DFT results

With PET-OMat-S (machine-learned potential), we obtain for V11Fe (Immm) a conventional cell volume (Z = 2) of 314.0 Å³. Calculations on orthorhombic Cu9O8 (#47) with r2SCAN meta-GGA yield a unit-cell volume (17 atoms) of 185.5 Å³ and a volume per atom of 10.91 Å³. With BEEF-vdW, we obtain for monoclinic Ti4Bi2SbAs5 (#6) a unit cell volume of 237.4 Å³ and a number of formula units Z of 1. Calculations on monoclinic AgAuTe (#12) with r2SCAN+rVV10 yield a cell volume (Z = 4) of 290.2 Å³ and a volume per atom of 24.18 Å³. Calculations on Pr2BeMnO6 (R-3) with r2SCAN meta-GGA yield a unit cell volume (hexagonal axes) of 313.5 Å³, a number of atoms in the cell of 30 and a volume per atom of 10.45 Å³. With r2SCAN meta-GGA, we obtain for hexagonal Zr3Sn (#194) a volume of the unit cell of 178.6 Å³ and a number of formula units Z of 2. Calculations on EuPt4Ag (F-43m) with DFT (PBEsol) (remark: not the ground state) yield a volume of the conventional unit cell (24 atoms) of 424.7 Å³ and a volume per atom of 17.70 Å³. Calculations on monoclinic HfNb2C2 (#12) with r2SCAN+SOC yield a volume of the conventional unit cell (Z = 2) of 138.8 Å³. With HSE06 hybrid DFT, we obtain for orthorhombic Nb2Pd3 (#71) a conventional cell volume of 157.2 Å³ and a number of atoms in the cell of 10. With rigid-ion Morse (force field), we obtain for BaSnO3 (P63/mmc) a volume of the unit cell of 168.8 Å³ and a number of formula units Z of 2. Calculations on hexagonal Sc2BeB2C (#187) with r2SCAN meta-GGA yield a conventional cell volume of 60.66 Å³ and a number of atoms in the cell of 6. With r2SCAN meta-GGA, we obtain for monoclinic Sr2Cu(PO4)2 (#12) a volume of the conventional unit cell (26 atoms) of 369.7 Å³. Calculations on rock-salt VH (Fm-3m) with WC yield a volume of the conventional unit cell (Z = 4) of 59.97 Å³. Calculations on tetragonal ordered Zr0.2Ti0.8N (#87) with AM05 yield a unit cell volume (20 atoms) of 197.0 Å³ and a volume per atom of 9.849 Å³. With r2SCAN meta-GGA, we obtain for tetragonal Sc2ZrZnN (#123) a volume of the conventional unit cell (Z = 1) of 84.82 Å³. Calculations on orthorhombic Ge2ON2 (#58) with r2SCAN meta-GGA yield a unit cell volume (Z = 2) of 140.7 Å³.